Computed values

With DFT-r2SCAN, we obtain for LaYCuSi3 in Fmmm (remark: metallic, and in good metals electrons carry most of the heat) a B/G ratio of 1.37, a longitudinal speed of sound of 6.16 km/s, a sound velocity v_T (shear mode) of 3.75 km/s, an average sound velocity of 4.14 km/s, a θ_D of 453 K and an amorphous limit of the lattice thermal conductivity of 1.0 W/m·K.